Simulation summary

| formula | space group | system | functional | result |
|---|---|---|---|---|
| Fe2Co2PtNi | P4/mmm | - | HSEsol | DOS within ~0.2 eV of E_F 0.286 states/eV per atom; spin polarisation in the vicinity of the Fermi level -25.50 %; largest on-site spin moment 3.323 Bohr magnetons |
| Zr6MnSn2 | P-62m | at 4 gigapascals | DFT-LDA | DOS within ~0.2 eV of E_F 1.097 states/eV per atom |
| Mo2NiCuAl4 | Amm2 | - | r2SCAN+rVV10 | DOS within ~0.2 eV of E_F 0.558 states/eV per atom |
| Cu3Sn | I4/mmm | - | r2SCAN meta-GGA | DOS within ~0.2 eV of E_F 0.228 states/eV per atom; average v_F 10.09 10⁵ m/s |